Calculated properties

| Compound | Space group | System | Method | Remark | Result |
|---|---|---|---|---|---|
| CaCu3Mg2 | #194 | - | r²SCAN | - | spectral width of the hyperbolic regime 0.00 eV; average imaginary part of the interband relative permittivity (800–2500 nm) 47 |
| calcium hydroxychloride | #186 | nitrogen incorporated on the oxygen sublattice (N_{O}) | r2SCAN with HSE06 band edges | - | zero-phonon line for hole capture in charge state -1 3.54 eV; lattice relaxation energy for hole capture by the -1 charge state 1.00 eV; mean phonon energy of the q → q + 1 hole-capture transition with q = -1 49 meV; lower bound on the Huang–Rhys factor S for hole capture in charge state -1 20.5; classical hole capture barrier from the configuration coordinate diagram (initial charge -1) 1.61 eV; emission maximum assuming radiative hole capture by a center of charge -1 2.54 eV |
| TlNiF3 | Pm-3m | on the lattice of TlPdF3 | TM | - | highest spin moment of any atom 1.785 μB |
| ZrTaFe2 | P4/mmm | - | r2SCAN + SOC | - | orbital moment μL of Fe for b-axis magnetisation 0.033 μB |
| Ge2NbTi2 | #127 | - | r²SCAN | - | shear modulus of elasticity 92.6 GPa; modulus of elasticity 232 GPa; lateral contraction ratio ν 0.25; theoretical density 6.87 g/cc; bulk modulus 153 GPa; universal elastic anisotropy index 0.19 |
| CaCu8Sn3 | #156 | - | r²SCAN | - | spectral width of the hyperbolic regime 0.00 eV; average imaginary part of the interband relative permittivity (800–2500 nm) 67 |
| OSZn2 | #122 | - | AMSET without the carriers' screening of phonons (r2SCAN's bands fitted to HSE06's, with spin-orbit coupling) | - | fraction of hole scattering due to polar phonons in the pure crystal at 900 K 94 %; ratio of the maximum p-type power factor along the best axis to the worst-axis power factor at the same carrier concentration (AMSET, 900 K) 1.4; p-type PF_max (AMSET, best axis, 900 K) 8.6 μW/(cm K²); AMSET-predicted p-type electrical conductivity at a carrier density of 10¹⁹ cm⁻³ and T = 900 K 2 S/cm; AMSET carrier mobility at a p-type doping level of 10¹⁹ cm⁻³ and T = 900 K 1 cm2/V·s |
| Cl2Cs2F4S | #87 | - | PBEsol | - | calculated band gap 2.29 eV |
| Cd2MgSe4Zn | #82 | free carriers (electrons) | r2SCAN + SOC | - | max. power factor/τ (T = 300 K) 1.5 ×10¹⁰ W/(m K² s); max. power factor/τ (T = 600 K) 4.2 ×10¹⁰ W/(m K² s); max. power factor/τ (T = 900 K) 7.4 ×10¹⁰ W/(m K² s) |
| a-InGaZnO₄ | - | Ge replacing Ga (Ge_{Ga}), site-to-site average | HSE06 | this method failed its lab check; a learned potential made the glass; only 2 of 6 sites gave a value | (+/-) transition level above the valence band 3.35 eV; (+/-) transition level below the conduction band -0.58 eV |
| Al4CoIr2La | #166 | - | r²SCAN | - | per-atom electron population of the occupied Ir(5d) states 8.2; barycentre of the filled part of the Ir 5d band referenced to the Fermi energy -3.14 eV; per-atom electron population of the occupied Al(3p) states 2.1; barycentre of the filled part of the Al 3p band referenced to the Fermi energy -3.78 eV |
| indium antimonate | #14 | - | r²SCAN | - | mean Bader atomic volume of indium 11.6 Å³; mean Bader atomic volume of antimony 9.0 Å³; mean Bader atomic volume of oxygen 13.2 Å³ |